formula  space group  system  functional  remark  γ_surf [J/m2]
LiBa3SiTe4I3  P6_3  (10-10) surface plane, another cut  DFT (r2SCAN)  -  0.25
Ti4Zn2O  C2/m  (111) surface plane  DFT (PBEsol)  -  1.95
famatinite Cu3SbS4  I-42m  (102) surface  r2SCAN+rVV10  -  0.48
Sc3GaO6  R-3  (0001) surface plane  DFT (r2SCAN)  -  1.58
LuBiO4  C2/c  (010) surface, 16.4 Å film  PBEsol+D3(BJ)  doubtful: it includes the strain energy of another functional's geometry  1.92
Y8Pt8O27  P-4m2  (101) surface plane  DFT (r2SCAN)  -  1.12
Li4Sr3Si2N6  C2/m  (10-1) surface plane  DFT (r2SCAN)  -  1.10
Ni5IrGa2  Pbam  (010) surface plane  DFT (r2SCAN)  -  2.06
B2NOF7  P1  (011) surface plane  r2SCAN+rVV10  -  0.15
Mg2PdAl  P63/mmc  (0001) surface, 8.6 Å film  DFT (PBEsol)  -  0.90
Pd2Ga2Al  P-3m1  (10-10) surface plane, 11.0 Å film  optPBE-vdW  doubtful: it includes the strain energy of another functional's geometry  1.35
Na2Cd3HfO6  Fddd  (103) surface plane  DFT (r2SCAN)  -  0.77